DFT results

## rhenium ditelluride (No. 205)
DFT-LDA results
volume of the unit cell (12 atoms): 271.3 Å³

## barium calcium ruthenium oxide BaCaRu₂O₆ (No. 225)
DFT (r2SCAN) results
volume of the conventional unit cell: 495.6 Å³
number of formula units Z: 4

## La₂Th₃ intermetallic (No. 166)
r2SCAN+rVV10 results
cell volume (hexagonal axes, 15 atoms): 485.7 Å³

## NpGa₃ intermetallic (No. 221)
hybrid DFT (HSE06) results
unit-cell volume (4 atoms): 77.22 Å³

## HfSeTe (No. 24)
PET-OMat-S (machine-learned potential) results
cell volume V (12 atoms): 462.3 Å³

## TiSnO₂S₂ (No. 65)
DFT (PBE) results
volume of the unit cell: 193.9 Å³
number of atoms in the cell: 12
volume per atom: 16.16 Å³

## magnesium cadmium telluride Mg₄CdTe₅ (No. 4)
r2SCAN+rVV10 results
volume of the unit cell: 672.8 Å³
number of formula units Z: 2

## strontium zirconium oxide SrZrO₂ (No. 160)
DFT (r2SCAN) results
cell volume V (hexagonal axes): 230.3 Å³
number of atoms in the cell: 12
volume per atom: 19.19 Å³

## palladium titanium telluride PdTi₄Te₈ (No. 164)
DFT (r2SCAN) results
cell volume: 340.3 Å³
number of formula units Z: 1

## wurtzite aluminium phosphide
WC results
cell volume (4 atoms): 81.99 Å³

## Zr₄CoAg intermetallic (No. 123)
DFT (PBEsol) results
unit cell volume: 114.5 Å³
number of atoms in the cell: 6
volume per atom: 19.09 Å³

## elemental phosphorus (No. 64)
PBE+D3(BJ) results
unit cell volume (8 atoms): 141.1 Å³

## Nb₂Rh₅Pt₅ intermetallic (No. 12)
DFT (r2SCAN) results
cell volume (Z = 2): 357.1 Å³
volume per atom: 14.88 Å³

## Li2GaAlO4 (Pc)
DFT (PBEsol) results
conventional cell volume: 167.3 Å³
number of formula units Z: 2

## spinel Cr₂CuSe₄
DFT (r2SCAN) results
volume of the conventional unit cell (56 atoms): 1117 Å³

## β-TiCl3 (P63/mcm)
HSE06+D3 results
cell volume: 188.2 Å³
number of formula units Z: 2

## Hg₂Mg₂SSe₃ (No. 156)
DFT (r2SCAN) results
unit cell volume: 216.1 Å³
number of formula units Z: 1

## AlB2-type titanium diboride
DFT (PBE) results
cell volume (Z = 1): 25.64 Å³

## strontium manganese phosphide SrMn₂P₂ (No. 69)
hybrid DFT (HSE06) results
remark: doubtful
cell volume: 433.9 Å³
number of formula units Z: 4

## SnHgCuAgTe₄ (No. 82)
HSE06+D3 results
volume of the unit cell (Z = 2): 486.4 Å³

## Zr₈C₄N₃ (No. 12)
DFT (r2SCAN) results
unit-cell volume: 404.4 Å³
number of atoms in the cell: 30
volume per atom: 13.48 Å³

## NiFe₂As₂O₈ (No. 14)
PBE+U results
cell volume V (Z = 2): 330.5 Å³

## Lu3BiO3 (C2/m)
r2SCAN+D3(BJ)-ATM results
unit cell volume (28 atoms): 489.6 Å³
volume per atom: 17.48 Å³

## MgH₅B (No. 19)
DFT (r2SCAN) results
unit cell volume (Z = 4): 383.6 Å³